Simulation summary

Compound & Symmetry & Functional & Remark & Result \\
\hline
Gd2Rh2Hg & P4/mbm & r2SCAN+rVV10 & - & conventional cell volume (Z = 2) 208.3 Å³ \\
Y4HgTe3 & Cmmm & r2SCAN+rVV10 & - & conventional cell volume (Z = 2) 462.7 Å³ \\
Ba6Ti5GeO18 & Amm2, no. 38 & r2SCAN+rVV10 & - & conventional cell volume (Z = 2) 759.6 Å³ \\
LuInTa2O8 & P2, no. 3 & PET-OMat-S+D3(BJ) (machine-learned potential) & - & conventional cell volume (Z = 1) 148.5 Å³ \\
Pt4Zn2SiGe & Pm, no. 6 & r2SCAN meta-GGA & - & conventional cell volume (8 atoms) 130.1 Å³ \\
Mg3TiRh4 & P4/mmm, no. 123 & HSE06 hybrid DFT & - & conventional cell volume (Z = 1) 115.9 Å³ \\
KBaMo2O6 & F-43m, no. 216 & PBE+U & - & conventional cell volume 536.4 Å³; number of atoms in the cell 40 \\
TiNb4CN4 & C2/m, no. 12 & PET-OMat-S (machine-learned potential) & - & conventional cell volume 217.9 Å³; number of formula units Z 2; volume per atom 10.89 Å³ \\
Li3Ni10Mn2O16 & P2221, no. 17 & r2SCAN+U & - & conventional cell volume (62 atoms) 566.7 Å³ \\
MgAu4Zn3 & Im-3m, no. 229 & r2SCAN meta-GGA & - & conventional cell volume 256.0 Å³; number of atoms in the cell 16; volume per atom 16.00 Å³ \\
vacancy-ordered double perovskite cesium tellurium chloride & - & r2SCAN+rVV10 & - & conventional cell volume (36 atoms) 1115 Å³ \\
Mg2ZnO3 & I4/mmm & DFT (PBEsol) & - & conventional cell volume (12 atoms) 113.8 Å³ \\
Li4ZnN2 & R-3m, no. 166 & DFT (PBEsol) & - & conventional cell volume (hexagonal axes) 213.1 Å³; number of atoms in the cell 21; volume per atom 10.15 Å³ \\
Sc3AlSi2 & Immm, no. 71 & SevenNet-0 (machine-learned potential) & - & conventional cell volume (Z = 2) 227.1 Å³ \\
HfVO4 & P21 & CHGNet 0.3.0 (machine-learned potential) & doubtful: it relaxed to a cell whose proportions differ from the given one's by over 8% & conventional cell volume 136.9 Å³; number of formula units Z 2 \\
HfC2 & P6/mmm, no. 191 & rSCAN & - & conventional cell volume (Z = 1) 28.83 Å³ \\
Ag2Au2Br3Cl5 & P1, no. 1 & HSE06+D3(BJ) & - & conventional cell volume (12 atoms) 302.1 Å³ \\
Co4Ni16OsPt19 & I-4, no. 82 & r2SCAN meta-GGA & - & conventional cell volume (Z = 2) 1053 Å³; volume per atom 13.16 Å³ \\
NaSnF2Br & P21/m & PET-MAD-S 1.6 (machine-learned potential) & - & conventional cell volume 207.1 Å³; number of atoms in the cell 10 \\
La4NiSb5 & P-4m2, no. 115 & r2SCAN+rVV10 & - & conventional cell volume 2454 Å³; number of formula units Z 8; volume per atom 30.67 Å³ \\
Rb2Pt3Te4 & R-3m, no. 166 & r2SCAN meta-GGA & - & conventional cell volume (hexagonal axes, Z = 3) 948.0 Å³ \\
B1 hafnium carbide & - & r2SCAN meta-GGA & - & conventional cell volume (8 atoms) 100.4 Å³; volume per atom 12.55 Å³ \\
Bi3Te2Se2 & C2/m, no. 12 & r2SCAN+rVV10 & - & conventional cell volume 480.8 Å³; number of atoms in the cell 14; volume per atom 34.34 Å³ \\
Y4SeO3F4 & I4mm, no. 107 & DFT (PBEsol) & - & conventional cell volume 317.3 Å³; number of atoms in the cell 24 \\